At the DFT (r2SCAN) level, Ca3Al2Si2 in Immm shows an electric field gradient (EFG) Vzz at aluminum nuclei of 1.41 ×10²¹ V/m², a quadrupole asymmetry parameter for aluminum of 0.86, a magnitude of e²qQ/h at the Al site of 4.99 MHz, a highest-frequency Al NQR line of 1.35 MHz, an electric field gradient (EFG) Vzz at silicon nuclei of -0.25 ×10²¹ V/m² and a quadrupole asymmetry parameter for silicon of 0.87.

At the DFT (r2SCAN) level, tetragonal Ni9MnV2 in P4/mmm, no. 123 shows an electric field gradient (EFG) Vzz at vanadium nuclei of 0.66 ×10²¹ V/m², a quadrupole asymmetry parameter for vanadium of 0.00, a magnitude of e²qQ/h at the V site of 0.830 MHz, a highest-frequency V NQR line of 0.178 MHz, an electric field gradient (EFG) Vzz at manganese nuclei of 0.56 ×10²¹ V/m² and a quadrupole asymmetry parameter for manganese of 0.00.

At the DFT (r2SCAN) level, tetragonal SnGaCuNiLa in P4/nmm, no. 129 shows an electric field gradient (EFG) Vzz at lanthanum nuclei of 7.16 ×10²¹ V/m², a quadrupole asymmetry parameter for lanthanum of 0.00, a magnitude of e²qQ/h at the La site of 35.7 MHz, a highest-frequency La NQR line of 7.64 MHz, an electric field gradient (EFG) Vzz at nickel nuclei of -1.31 ×10²¹ V/m² and a quadrupole asymmetry parameter for nickel of 0.00.

According to DFT (r2SCAN), CsLiMnS2 in I-4m2 has an electric field gradient (EFG) Vzz at sulfur nuclei of 3.52 ×10²¹ V/m², a quadrupole asymmetry parameter for sulfur of 0.55, a magnitude of e²qQ/h at the S site of 5.90 MHz and a highest-frequency S NQR line of 3.10 MHz.

At the DFT (r2SCAN) level, orthorhombic Ga2AgLa in Cmcm, no. 63 shows an electric field gradient (EFG) Vzz at lanthanum nuclei of -1.61 ×10²¹ V/m², a quadrupole asymmetry parameter for lanthanum of 0.23, a magnitude of e²qQ/h at the La site of 8.00 MHz, a highest-frequency La NQR line of 1.71 MHz, an electric field gradient (EFG) Vzz at silver nuclei of 1.65 ×10²¹ V/m² and a quadrupole asymmetry parameter for silver of 0.71.

According to DFT (r2SCAN), tetragonal TaHfTlO6 in P42nm, no. 102 has an electric field gradient (EFG) Vzz at tantalum nuclei of 12.4 ×10²¹ V/m², a quadrupole asymmetry parameter for tantalum of 0.14, a magnitude of e²qQ/h at the Ta site of 949 MHz and a highest-frequency Ta NQR line of 203 MHz.

At the r²SCAN+rVV10 level, tetragonal CdTl2CsCl5 in I4/mcm, no. 140 shows an electric field gradient (EFG) Vzz at cadmium nuclei of -3.84 ×10²¹ V/m² and a quadrupole asymmetry parameter for cadmium of 0.00.

At the DFT (r2SCAN) level, Ag2AuBi in Cmcm shows an electric field gradient (EFG) Vzz at silver nuclei of -2.54 ×10²¹ V/m², a quadrupole asymmetry parameter for silver of 0.22, an electric field gradient (EFG) Vzz at bismuth nuclei of -19.1 ×10²¹ V/m², a magnitude of e²qQ/h at the Bi site of 195 MHz and a highest-frequency Bi NQR line of 32.4 MHz.

At the DFT (r2SCAN) level, tetragonal Ni4LaSi4 in I4/m, no. 87 shows an electric field gradient (EFG) Vzz at lanthanum nuclei of 12.1 ×10²¹ V/m², a quadrupole asymmetry parameter for lanthanum of 0.00, a magnitude of e²qQ/h at the La site of 60.1 MHz, a highest-frequency La NQR line of 12.9 MHz, an electric field gradient (EFG) Vzz at nickel nuclei of -0.61 ×10²¹ V/m² and a quadrupole asymmetry parameter for nickel of 0.92.

At the DFT (r2SCAN) level, orthorhombic GaCu2Mg2 in Immm, no. 71 shows an electric field gradient (EFG) Vzz at magnesium nuclei of -0.57 ×10²¹ V/m², a quadrupole asymmetry parameter for magnesium of 0.83, a magnitude of e²qQ/h at the Mg site of 2.74 MHz, a highest-frequency Mg NQR line of 0.745 MHz, an electric field gradient (EFG) Vzz at copper nuclei of 5.01 ×10²¹ V/m² and a quadrupole asymmetry parameter for copper of 0.88.

At the DFT (r2SCAN) level, rhombohedral AlZn6CuSr2 in R-3m, no. 166 shows an electric field gradient (EFG) Vzz at strontium nuclei of -4.27 ×10²¹ V/m², a quadrupole asymmetry parameter for strontium of 0.00, a magnitude of e²qQ/h at the Sr site of 31.5 MHz, a highest-frequency Sr NQR line of 5.25 MHz, an electric field gradient (EFG) Vzz at copper nuclei of 2.38 ×10²¹ V/m² and a quadrupole asymmetry parameter for copper of 0.00.

At the r²SCAN+U level, monoclinic WPtCuO6 in Pc, no. 7 shows an electric field gradient (EFG) Vzz at copper nuclei of 22.6 ×10²¹ V/m², a quadrupole asymmetry parameter for copper of 0.48, a magnitude of e²qQ/h at the Cu site of 120 MHz, a highest-frequency Cu NQR line of 62.3 MHz, an electric field gradient (EFG) Vzz at tungsten nuclei of -10.5 ×10²¹ V/m² and a quadrupole asymmetry parameter for tungsten of 0.90.

At the r²SCAN+rVV10 level, FrNaCdSe2 in I-4m2 shows an electric field gradient (EFG) Vzz at cadmium nuclei of 3.19 ×10²¹ V/m², a quadrupole asymmetry parameter for cadmium of 0.00, an electric field gradient (EFG) Vzz at selenium nuclei of -18.8 ×10²¹ V/m² and a quadrupole asymmetry parameter for selenium of 0.91.

At the DFT (r2SCAN) level, orthorhombic Ga2InAg5 in Immm, no. 71 shows an electric field gradient (EFG) Vzz at indium nuclei of 3.07 ×10²¹ V/m², a quadrupole asymmetry parameter for indium of 0.56, a magnitude of e²qQ/h at the In site of 57.3 MHz, a highest-frequency In NQR line of 9.29 MHz, an electric field gradient (EFG) Vzz at gallium nuclei of 4.90 ×10²¹ V/m² and a quadrupole asymmetry parameter for gallium of 0.90.

According to r²SCAN+U, monoclinic Ni9Zn2O13 in C2/m, no. 12 has an electric field gradient (EFG) Vzz at zinc nuclei of 5.91 ×10²¹ V/m², a quadrupole asymmetry parameter for zinc of 0.40, a magnitude of e²qQ/h at the Zn site of 17.4 MHz and a highest-frequency Zn NQR line of 5.08 MHz.

At the DFT (r2SCAN) level, orthorhombic Zr2Hf in Pnma, no. 62 shows an electric field gradient (EFG) Vzz at hafnium nuclei of 10.6 ×10²¹ V/m², a quadrupole asymmetry parameter for hafnium of 0.20, a magnitude of e²qQ/h at the Hf site of 865 MHz and a highest-frequency Hf NQR line of 185 MHz.

At the DFT (r2SCAN) level, orthorhombic Ga5Co3Sc2 in Ibam, no. 72 shows an electric field gradient (EFG) Vzz at scandium nuclei of 3.88 ×10²¹ V/m², a quadrupole asymmetry parameter for scandium of 0.13, a magnitude of e²qQ/h at the Sc site of 20.6 MHz and a highest-frequency Sc NQR line of 4.42 MHz.

At the DFT (r2SCAN) level, trigonal Ag2NaK3H6 in P-3m1, no. 164 shows an electric field gradient (EFG) Vzz at hydrogen nuclei of 0.66 ×10²¹ V/m², a quadrupole asymmetry parameter for hydrogen of 0.21, a magnitude of e²qQ/h at the H site of 0.046 MHz and a highest-frequency H NQR line of 0.037 MHz.

According to DFT (r2SCAN), rhombohedral NaAlNbP3O12 in R3c, no. 161 has an electric field gradient (EFG) Vzz at phosphorus nuclei of -3.57 ×10²¹ V/m² and a quadrupole asymmetry parameter for phosphorus of 0.51.

At the DFT (r2SCAN) level, monoclinic NaSeO2Cl in P21/m, no. 11 shows an electric field gradient (EFG) Vzz at chlorine nuclei of -1.34 ×10²¹ V/m², a quadrupole asymmetry parameter for chlorine of 0.92, a magnitude of e²qQ/h at the Cl site of 2.64 MHz and a highest-frequency Cl NQR line of 1.49 MHz.

At the DFT (r2SCAN) level, Bi(SeO3)Cl in Pnma shows an electric field gradient (EFG) Vzz at chlorine nuclei of -5.48 ×10²¹ V/m², a quadrupole asymmetry parameter for chlorine of 0.74, a magnitude of e²qQ/h at the Cl site of 10.8 MHz and a highest-frequency Cl NQR line of 5.89 MHz.

At the r²SCAN+U level, orthorhombic FeMgO3 in Pnma, no. 62 shows an electric field gradient (EFG) Vzz at magnesium nuclei of -1.41 ×10²¹ V/m², a quadrupole asymmetry parameter for magnesium of 0.86, a magnitude of e²qQ/h at the Mg site of 6.77 MHz, a highest-frequency Mg NQR line of 1.83 MHz, an electric field gradient (EFG) Vzz at iron nuclei of 1.44 ×10²¹ V/m² and a quadrupole asymmetry parameter for iron of 0.61.

According to DFT (r2SCAN), Mg3AsN in P4/mbm has an electric field gradient (EFG) Vzz at arsenic nuclei of -0.77 ×10²¹ V/m², a quadrupole asymmetry parameter for arsenic of 0.54, a magnitude of e²qQ/h at the As site of 5.76 MHz, a highest-frequency As NQR line of 3.01 MHz, an electric field gradient (EFG) Vzz at nitrogen nuclei of -0.041 ×10²¹ V/m² and a quadrupole asymmetry parameter for nitrogen of 0.00.

At the r²SCAN+rVV10 level, monoclinic SnMnCu2Te3S in Cm, no. 8 shows an electric field gradient (EFG) Vzz at copper nuclei of -1.76 ×10²¹ V/m², a quadrupole asymmetry parameter for copper of 0.18, a magnitude of e²qQ/h at the Cu site of 9.39 MHz, a highest-frequency Cu NQR line of 4.72 MHz, an electric field gradient (EFG) Vzz at manganese nuclei of -2.92 ×10²¹ V/m² and a quadrupole asymmetry parameter for manganese of 0.06.

At the DFT (r2SCAN) level, orthorhombic Zn3AgCo2 in Cmmm, no. 65 shows an electric field gradient (EFG) Vzz at cobalt nuclei of 1.45 ×10²¹ V/m², a quadrupole asymmetry parameter for cobalt of 0.65, a magnitude of e²qQ/h at the Co site of 14.8 MHz, a highest-frequency Co NQR line of 3.02 MHz, an electric field gradient (EFG) Vzz at silver nuclei of 8.01 ×10²¹ V/m² and a quadrupole asymmetry parameter for silver of 0.25.

At the DFT (r2SCAN) level, orthorhombic Ti2LiN3 in Immm, no. 71 shows an electric field gradient (EFG) Vzz at lithium nuclei of -0.127 ×10²¹ V/m², a quadrupole asymmetry parameter for lithium of 0.17, a magnitude of e²qQ/h at the Li site of 0.123 MHz, a highest-frequency Li NQR line of 0.062 MHz, an electric field gradient (EFG) Vzz at titanium nuclei of 1.59 ×10²¹ V/m² and a quadrupole asymmetry parameter for titanium of 0.34.

At the r²SCAN+U level, NiAu2InO6 in C2/c shows an electric field gradient (EFG) Vzz at nickel nuclei of 2.02 ×10²¹ V/m², a magnitude of e²qQ/h at the Ni site of 7.93 MHz, a highest-frequency Ni NQR line of 4.00 MHz, an electric field gradient (EFG) Vzz at indium nuclei of 14.2 ×10²¹ V/m² and a quadrupole asymmetry parameter for indium of 0.31.

According to DFT (r2SCAN), double perovskite SmBa2SbO6 has an electric field gradient (EFG) Vzz at barium nuclei of 0.00 ×10²¹ V/m², an electric field gradient (EFG) Vzz at samarium nuclei of 0.00 ×10²¹ V/m², an electric field gradient (EFG) Vzz at antimony nuclei of 0.00 ×10²¹ V/m², an electric field gradient (EFG) Vzz at oxygen nuclei of 5.98 ×10²¹ V/m², a quadrupole asymmetry parameter for oxygen of 0.00 and a magnitude of e²qQ/h at the O site of 3.70 MHz.

At the DFT (r2SCAN) level, monoclinic PtPd8Te2 in C2/m, no. 12 shows an electric field gradient (EFG) Vzz at tellurium nuclei of -5.63 ×10²¹ V/m² and a quadrupole asymmetry parameter for tellurium of 0.79.

According to DFT (r2SCAN), monoclinic Ga4Pd2Y3 in C2/m, no. 12 has an electric field gradient (EFG) Vzz at palladium nuclei of 17.6 ×10²¹ V/m², a quadrupole asymmetry parameter for palladium of 0.02, a magnitude of e²qQ/h at the Pd site of 281 MHz and a highest-frequency Pd NQR line of 84.4 MHz.

At the DFT (r2SCAN) level, orthorhombic CoLa2C4 in Ibam, no. 72 shows an electric field gradient (EFG) Vzz at lanthanum nuclei of 3.10 ×10²¹ V/m², a quadrupole asymmetry parameter for lanthanum of 0.22, a magnitude of e²qQ/h at the La site of 15.5 MHz, a highest-frequency La NQR line of 3.30 MHz, an electric field gradient (EFG) Vzz at cobalt nuclei of -4.91 ×10²¹ V/m² and a quadrupole asymmetry parameter for cobalt of 0.40.

According to DFT (r2SCAN), monoclinic Gd5O10Se2Br3 in C2/m, no. 12 has an electric field gradient (EFG) Vzz at selenium nuclei of -35.9 ×10²¹ V/m² and a quadrupole asymmetry parameter for selenium of 0.11.